r²SCAN+rVV10 predicts that RbAgPdSe2 (space group P21/m) has a total magnetization per formula unit of 0.00 Bohr magnetons.